When Y6MgPd2 [Immm] is calculated with r²SCAN, the 4d-projected electron count per Y site in the occupied bands is 2.1, the centroid of the occupied Y 4d PDOS (E_F = 0) is -1.31 eV, the 4d-projected electron count per Pd site in the occupied bands is 9.3 and the centroid of the occupied Pd 4d PDOS (E_F = 0) is -3.68 eV.
When monoclinic Ag₅Cu₃HP₄O₁₆ [#15] is calculated with r²SCAN+U, the 4d-projected electron count per Ag site in the occupied bands is 9.9, the normalized first moment of the occupied Ag 4d projected density of states about the VBM is -1.41 eV, the 3d-projected electron count per Cu site in the occupied bands is 9.2, the normalized first moment of the occupied Cu 3d projected density of states about the VBM is -3.87 eV, the 1s-projected electron count per H site in the occupied bands is 0.4 and the normalized first moment of the occupied H 1s projected density of states about the VBM is -9.32 eV.
We ran r²SCAN on orthorhombic Cu₅AgAu₂ [#55] and found that its 3d-projected electron count per Cu site in the occupied bands is 9.8, its centroid of the occupied Cu 3d PDOS (E_F = 0) is -2.64 eV, its 4d-projected electron count per Ag site in the occupied bands is 9.8, its centroid of the occupied Ag 4d PDOS (E_F = 0) is -5.18 eV, its 5d-projected electron count per Au site in the occupied bands is 9.7 and its centroid of the occupied Au 5d PDOS (E_F = 0) is -5.09 eV.
We ran r²SCAN on hexagonal Y₃RhPtIn₃Ge [#174] and found that its 4d-projected electron count per Y site in the occupied bands is 2.0, its centroid of the occupied Y 4d PDOS (E_F = 0) is -2.44 eV, its 4d-projected electron count per Rh site in the occupied bands is 8.4, its centroid of the occupied Rh 4d PDOS (E_F = 0) is -2.22 eV, its 5d-projected electron count per Pt site in the occupied bands is 9.0 and its centroid of the occupied Pt 5d PDOS (E_F = 0) is -3.51 eV.
We ran r²SCAN on YTaCo [P4/nmm] and found that its 4d-projected electron count per Y site in the occupied bands is 2.1, its centroid of the occupied Y 4d PDOS (E_F = 0) is -1.60 eV, its 5d-projected electron count per Ta site in the occupied bands is 4.1, its centroid of the occupied Ta 5d PDOS (E_F = 0) is -2.31 eV, its 3d-projected electron count per Co site in the occupied bands is 7.9 and its centroid of the occupied Co 3d PDOS (E_F = 0) is -1.97 eV.
When monoclinic CsBeI₃ [#12] is calculated with r²SCAN+rVV10, the 5p-projected electron count per Cs site in the occupied bands is 6.0, the normalized first moment of the occupied Cs 5p projected density of states about the VBM is -7.33 eV, the 5p-projected electron count per I site in the occupied bands is 5.3 and the normalized first moment of the occupied I 5p projected density of states about the VBM is -1.31 eV.
We ran r²SCAN+rVV10 on monoclinic BaAgVS₄ [#11] and found that its 4d-projected electron count per Ag site in the occupied bands is 9.8, its normalized first moment of the occupied Ag 4d projected density of states about the VBM is -3.28 eV, its 5p-projected electron count per Ba site in the occupied bands is 6.0, its normalized first moment of the occupied Ba 5p projected density of states about the VBM is -12.70 eV, its 3d-projected electron count per V site in the occupied bands is 3.8 and its normalized first moment of the occupied V 3d projected density of states about the VBM is -2.83 eV.
We ran r²SCAN on trigonal Ti₄Ga₂CN [#164] and found that its 3d-projected electron count per Ti site in the occupied bands is 2.8, its centroid of the occupied Ti 3d PDOS (E_F = 0) is -2.48 eV, its 4s-projected electron count per Ga site in the occupied bands is 1.2, its centroid of the occupied Ga 4s PDOS (E_F = 0) is -6.13 eV, its 4p-projected electron count per Ga site in the occupied bands is 2.3 and its centroid of the occupied Ga 4p PDOS (E_F = 0) is -2.75 eV.